DFT results

[DFT-PBEsol] Ta₂InScO₈ (Cm): cell volume (Z = 2) = 306.4 Å³
[DFT-PBE] NbTa₂TiC₄ (P2/m): cell volume (8 atoms) = 88.00 Å³
[GFN1-xTB (tight binding)] AlGaP₂ (P3m1): cell volume = 87.68 Å³, number of formula units Z = 1, volume per atom = 21.92 Å³
[DFT-PBEsol] Ga10N8AsP (C222): cell volume (40 atoms) = 520.8 Å³
[DFT-PBEsol] cubic double perovskite ZnUBa₂O₆: cell volume (40 atoms) = 581.5 Å³
[hybrid DFT (HSE06)] LiGe₆ (Cmcm): cell volume (Z = 4) = 612.4 Å³, volume per atom = 21.87 Å³
[DFT (r2SCAN)] CuAg₂Mg (Fmmm): cell volume (16 atoms) = 255.5 Å³
[rev-vdW-DF2] WMo3STe7 (Pm): cell volume = 296.9 Å³, number of formula units Z = 1
[PET-OMat-S (machine-learned potential)] In₃Se₂S₂ (C2/m): cell volume = 348.6 Å³, number of atoms in the cell = 14, volume per atom = 24.90 Å³
[DFT-PBEsol] Cd₅Se₄Te (I4̄m2): cell volume (20 atoms) = 587.6 Å³, volume per atom = 29.38 Å³
[hybrid DFT (HSE06)] K4NiO4 (I-4): cell volume (18 atoms) = 343.6 Å³
[DFT (r2SCAN)] Ag₃Ti (Fm3̄m): cell volume = 271.2 Å³, number of formula units Z = 4, volume per atom = 16.95 Å³
[DFT-PBE] thallous fluoride (Fm3̄m): cell volume (Z = 4) = 184.0 Å³, volume per atom = 23.00 Å³
[PET-OMat-S (machine-learned potential)] NaCl-type cadmium(II) telluride: cell volume = 230.9 Å³, number of atoms in the cell = 8
[DFT (r2SCAN)] RbTlIn2I4 (P2/m): cell volume = 359.9 Å³, number of formula units Z = 1
[DFT-PBEsol] half-Heusler YNiBi (F-43m): cell volume = 260.9 Å³, number of atoms in the cell = 12
[DFT (r2SCAN)] CuK₄O₂Br₂ (Ibam): cell volume (Z = 4) = 966.6 Å³
[DFT (r2SCAN)] zinc-blende cadmium(II) selenide (F4̄3m): cell volume = 230.3 Å³, number of atoms in the cell = 8
[DFT-PBEsol] PbSiO₄ (P4̄2₁m): cell volume (12 atoms) = 128.1 Å³, volume per atom = 10.68 Å³
[DFT (LDA)] CdRb₂Cl₂Br₂ (I4/mmm): cell volume (14 atoms) = 427.3 Å³
[Stillinger-Weber (force field)] HgCd₃S₂Se₂ (Cm): cell volume = 421.3 Å³, number of formula units Z = 2, volume per atom = 26.33 Å³
[DFT (r2SCAN)] thenardite-type silver(I) sulfate: cell volume (56 atoms) = 763.6 Å³, volume per atom = 13.64 Å³
[r2SCAN+D3(BJ)] FeN₃O₃Br (P6₃mc): cell volume = 278.7 Å³, number of formula units Z = 2
[PET-OMat-S (machine-learned potential)] GaInSb₂ (P3m1): cell volume = 133.5 Å³, number of formula units Z = 1
[PET-OMAD-S (machine-learned potential)] RbCs₃Cl₂Br₂ (I4/mmm): cell volume (16 atoms) = 678.9 Å³, volume per atom = 42.43 Å³
[DFT (r2SCAN)] W₃Ti₂ (R3̄m): cell volume (hexagonal axes, Z = 3) = 240.0 Å³
[optB88-vdW] SnIrHf (F4̄3m): cell volume (12 atoms) = 257.3 Å³, volume per atom = 21.44 Å³
[SevenNet-0 (machine-learned potential)] PbCdS₂ (P4/mmm): cell volume = 96.46 Å³, number of atoms in the cell = 4, volume per atom = 24.12 Å³
[DFT (LDA)] SnGe₃O₈ (Immm): cell volume = 242.5 Å³, number of atoms in the cell = 24
[PET-OMat-S+D3(BJ) (machine-learned potential)] ScSbSeTe₂ (Cm): cell volume = 531.6 Å³, number of formula units Z = 4, volume per atom = 26.58 Å³
[DFT-PBE] caesium (Fm3̄m): cell volume = 354.7 Å³, number of atoms in the cell = 4, volume per atom = 88.69 Å³
[DFT (r2SCAN)] La4YIn5 (P4/mmm): cell volume (Z = 1) = 300.2 Å³